Ac3O8PuRb3 (R-3m, rhombohedral) was studied in r²SCAN+U, where its saturation magnetisation μ_0M_s equals 0.14 T. KH (potassium hydride) (Fm-3m, cubic) was studied in DFT (r2SCAN), where its rms atomic displacement of potassium per Cartesian direction at 0 K equals 0.068 Å and its rms atomic displacement of hydrogen per Cartesian direction at 0 K equals 0.171 Å. Ag2GaS4Zn (I-4, tetragonal) was studied in DFT (r2SCAN), where its shear modulus G equals 18.2 GPa, its Young's modulus equals 50.1 GPa, its Poisson's ratio equals 0.38, its ρ equals 4.67 g/cm³, its bulk modulus B equals 68.3 GPa and its universal anisotropy index A^U equals 1.3. Within DFT (r2SCAN), Co2Sn3Te3 (11-20) (R-3, rhombohedral) (top layer half a layer of Te, then 2 Sn, from the bulk band edges) is found to have a conduction band minimum below the vacuum level of 4.14 eV.